Computed values

Task: estimate the DFT-PBEsol result for MgHfZrAg [P4mm].
Answer: unit cell volume 81.37 Å³ and number of formula units Z 1

Task: estimate the DFT (r2SCAN) result for MoRhGeAs [P21/m].
Answer: unit cell volume (Z = 2) 126.2 Å³

Q: What does PET-OMat-S (machine-learned potential) give for MoSi2C3 [P63mc]?
A: The cell volume V is 134.8 Å³ and the number of atoms in the cell is 12.

Task: estimate the DFT (r2SCAN) result for rhombohedral C5Ti3W4 [R-3m, no. 166].
Answer: unit-cell volume (hexagonal axes) 403.2 Å³, number of atoms in the cell 36 and volume per atom 11.20 Å³

Task: estimate the DFT-PBE result for TaNbC2 [P-6m2].
Answer: volume of the unit cell 53.21 Å³ and number of formula units Z 1

Q: What does DFT-PBEsol give for monoclinic Co2Fe3Ni7 [P2/m, no. 10]?
A: The volume of the unit cell is 127.0 Å³, the number of formula units Z is 1 and the volume per atom is 10.58 Å³.

Q: What does Stillinger-Weber (force field) give for 15R-zinc sulphide [R3m, no. 160]?
A: The cell volume (hexagonal axes) is 592.3 Å³, the number of atoms in the cell is 30 and the volume per atom is 19.74 Å³.

Q: What does DFT-PBEsol give for orthorhombic CaLa3Pt2 [Pmc2_1, no. 26]?
A: The volume of the unit cell (12 atoms) is 327.9 Å³.

Q: What does MACE-MPA-0 (machine-learned potential) give for orthorhombic Bi2CY4 [Fmmm, no. 69]?
A: The cell volume (Z = 4) is 749.4 Å³ and the volume per atom is 26.76 Å³.

Task: estimate the r2SCAN+rVV10 result for hexagonal strontium iodide [P6_3/m, no. 176].
Answer: cell volume 892.4 Å³ and number of formula units Z 6

Task: estimate the DFT-PBEsol result for Mg4Pd3Au [R-3m].
Answer: volume of the conventional unit cell (hexagonal axes) 382.9 Å³, number of formula units Z 3 and volume per atom 15.95 Å³

Q: What does DFT (r2SCAN) give for InNb2Mo2O6 [P4/mbm]?
A: The volume of the unit cell (Z = 2) is 283.4 Å³ and the volume per atom is 12.88 Å³.

Task: estimate the PET-MAD-S 1.6 (machine-learned potential) result for roterbärite (BiCuPdSe3).
Answer: volume of the conventional unit cell (24 atoms) 556.5 Å³ and volume per atom 23.19 Å³

Task: estimate the DFT (r2SCAN) result for TlReO3 [Cmcm].
Answer: unit cell volume (40 atoms) 623.6 Å³

Task: estimate the DFT-PBEsol result for Ru3SnC [Pm-3m].
Answer: unit cell volume 66.25 Å³ and number of formula units Z 1

Task: estimate the DFT-PBEsol result for Nb2CSi [Pmn21].
Answer: unit-cell volume (8 atoms) 111.4 Å³ and volume per atom 13.92 Å³

Q: What does DFT (r2SCAN) give for Zr3BiTe [P21/m]?
A: The volume of the unit cell is 249.9 Å³ and the number of atoms in the cell is 10.

Task: estimate the DFT (r2SCAN) result for alpha-quartz germania [P3_221, no. 154].
Answer: conventional cell volume 123.3 Å³ and number of formula units Z 3

Q: What does DFT-PBEsol give for tetragonal AlLaZn3 [I4mm, no. 107]?
A: The unit-cell volume (10 atoms) is 192.0 Å³ and the volume per atom is 19.20 Å³.

Q: What does SCAN+rVV10 give for tetragonal BiTi [P4/nmm, no. 129]?
A: The conventional cell volume is 94.25 Å³ and the number of atoms in the cell is 4.

Q: What does MACE-MPA-0 (machine-learned potential) give for cubic LiPd7 [Fm-3m, no. 225]?
A: The cell volume is 486.8 Å³ and the number of formula units Z is 4.

Task: estimate the DFT-PBE result for OsO4 [C2/c].
Answer: unit-cell volume 437.0 Å³ and number of atoms in the cell 20

Task: estimate the SevenNet-0 (machine-learned potential) result for hexagonal AgBiMg [P6_3mc, no. 186].
Answer: cell volume V (Z = 2) 153.8 Å³

Q: What does hybrid DFT (HSE06) give for tetragonal CsO4RbW [I-4, no. 82]?
A: The conventional cell volume (Z = 2) is 440.0 Å³.

Task: estimate the PBE+D3(BJ) result for monoclinic As2Br2GaTa [Pm, no. 6].
Answer: unit cell volume 137.6 Å³ and number of atoms in the cell 6

Q: What does DFT (r2SCAN) give for triclinic AgInSe5Zn3 [P1, no. 1]?
A: The unit cell volume (Z = 2) is 494.8 Å³ and the volume per atom is 24.74 Å³.

Q: What does DFT-PBEsol give for orthorhombic Hf2Si8Ti3Zr3 [Pmm2, no. 25]?
A: The unit cell volume is 261.8 Å³ and the number of formula units Z is 1.

Task: estimate the DFT (r2SCAN) result for rhombohedral Au3Bi2FrK2 [R-3m, no. 166].
Answer: unit-cell volume (hexagonal axes) 811.9 Å³ and number of atoms in the cell 24

Q: What does DFT-PBEsol give for B3 hafnium mononitride?
A: The volume of the unit cell is 116.1 Å³ and the number of formula units Z is 4.

Q: What does r2SCAN+D3(BJ) give for monoclinic antimony(III) oxide [P2_1/m, no. 11]?
A: The cell volume (Z = 4) is 349.2 Å³ and the volume per atom is 17.46 Å³.

Task: estimate the DFT (r2SCAN) result for orthorhombic Nb6Si5 [Ccce, no. 68].
Answer: volume of the conventional unit cell (Z = 4) 728.6 Å³

Q: What does r2SCAN+rVV10 give for monoclinic Al2InN6Sc3 [C2, no. 5]?
A: The volume of the conventional unit cell (24 atoms) is 253.7 Å³.